Calculated properties

r²SCAN+rVV10 gives HgBeSe2 (I-42d) a mass per unit volume of 6.92 g/cm³, an energy above the convex hull of competing phases of 31 meV per atom and a cohesive energy per atom of 3.08 eV/atom.
hybrid DFT (HSE06) predicts that ordered LiTlS0.5Te1.5 (C2) (biaxially strained by +1% in the (001) plane, cell otherwise fixed) has a softest optical mode frequency at q = 0 (negative if unstable) of 43.04 1/cm.
r²SCAN+rVV10 predicts that Ta3N5 (110) (Cmcm) on top of CoAl2O4 (111) (Fd-3m) has a separation work of 1.50 J/m², a shortest film–substrate distance of 1.90 angstrom and an interfacial dipole shift of -1.19 eV.
DFT (PBEsol) gives LaMn2SiN (Cmcm) (+1.5% strain applied along the [100] axis) a maximum site-projected spin moment of 1.859 μ_B.
r²SCAN+U predicts that La2MgVO6 (R-3) has a site-resolved magnetic moment (V) of 0.79 μ_B.
DFT (r2SCAN) predicts that LaRh3Ga2 (P6/mmm) has a bulk modulus B of 153 GPa.
WC predicts that AgCu2PSe4 (I-42m) has a formation energy of -0.12 eV/atom.
HSE06 + spin-orbit coupling predicts that the junction between Ge and ZnSeTe (Te fraction 0.0625) (substrate: GaAs(110)) (remark: this method failed a lab check: barrier for electrons) has a conduction band lineup (ZnSe0.9375Te0.0625 measured from Ge) of 0.0802 eV.
DFT (r2SCAN) gives Nb6Zn7 (R-3m) an ε2^inter(3 eV) of 16 and an ε2^inter(5 eV) of 8.7.
r²SCAN + spin-orbit coupling gives CdAl4Sb4S (R3m) (remark: The undoped crystal's own electrons and holes change the coefficient by 10 μV/K or more up to 10¹⁸ per cm³ at 900 K, and the second set's often at heavier doping and lower temperature too. Those values hang on the gap, and on giving electrons and holes the same relaxation time. r2SCAN usually makes a gap too narrow. HSE06 gives these bands a gap of 1.14 eV) an intrinsic Seebeck coefficient at 600 K of -196 uV/K and an intrinsic Seebeck coefficient at 900 K of -158 uV/K.
DFT (PBEsol) gives ordered Mg0.5Hg0.5Se0.5Te0.5 (R3m) a formation energy of -0.60 eV/atom.
r²SCAN + spin-orbit coupling predicts that Th2B2C3 (Pnnm) (remark: The undoped crystal's own electrons and holes change the coefficient by 10 μV/K or more up to 10²¹ per cm³ at 300 K, up to 10²¹ at 600 K and up to 10²¹ at 900 K, and the second set's often at heavier doping and lower temperature too. Those values, of which some even have their sign reversed, hang on the overlap, and on giving electrons and holes the same relaxation time. r2SCAN can close a real gap. HSE06 gives these bands no gap) has an intrinsic Seebeck coefficient along the a axis at 300 K of -18 uV/K, an intrinsic Seebeck coefficient along the a axis at 600 K of -29 uV/K, an intrinsic Seebeck coefficient along the a axis at 900 K of -34 uV/K, an undoped thermopower at 300 K with ∇T along b of -13 uV/K, an undoped thermopower at 600 K with ∇T along b of -13 uV/K and an undoped thermopower at 900 K with ∇T along b of -3 uV/K.